Computed values

We ran vdW-DF2 on a (100)-oriented SrIn2Bi surface (space group Pmmn, orthorhombic) (4.9 Å thick film) (remark: doubtful: it includes the strain energy of another functional's geometry) and found that its surface energy is 0.22 J/m^2.
We ran DFT-PBEsol on Ti3MoC2N2 (space group P4mm, tetragonal) and found that its single-crystal elastic constant C33 is 638.5 GPa, its single-crystal elastic constant C44 is 166.6 GPa, its isotropic Poisson ratio (VRH) is 0.231, its longitudinal sound velocity vl (polycrystalline) is 9.559 km s⁻¹, its polycrystalline shear wave velocity is 5.654 km s⁻¹ and its θD from the mean sound velocity is 875.6 K.
When TaGa3 (space group Imm2, orthorhombic) is calculated with DFT-r2SCAN, the DOS at EF is 0.40 per eV per atom.
We ran DFT-r2SCAN on AcTl3 (space group Pm-3m) and found that its mean atoms-in-molecules (AIM) basin volume for Ac is 27.7 Å^3 and its mean atoms-in-molecules (AIM) basin volume for Tl is 32.1 Å^3.